DFT-HSE06 gives a Re atom occupying an Al site in a-Al–O (40 at.% Al and 60 at.% O) (remark: this method missed its lab check; a learned potential made the glass) a standard deviation over sites of the vertical level above valence band (charge +3 to +2) of 0.41 eV, a standard deviation over sites of the vertical level above valence band (charge +2 to +1) of 0.35 eV, a standard deviation over sites of the vertical level above valence band (charge +1 to +2) of 0.47 eV, a standard deviation over sites of the vertical level above valence band (charge +1 to 0) of 0.13 eV, a standard deviation over sites of the vertical level above valence band (charge 0 to +1) of 0.35 eV and a standard deviation over sites of the vertical level above valence band (charge -1 to 0) of 0.71 eV.

DFT-HSE06 predicts that Mn on Si's site in amorphous Hf2Si2O5N2 (remark: this method missed its lab check in oxides; a learned potential made the glass) has a standard deviation over sites of the vertical level above valence band (charge 0 to -1) of 0.36 eV, a standard deviation over sites of the vertical level above valence band (charge -1 to -2) of 0.13 eV and a standard deviation over sites of the vertical level above valence band (charge -2 to -1) of 0.31 eV.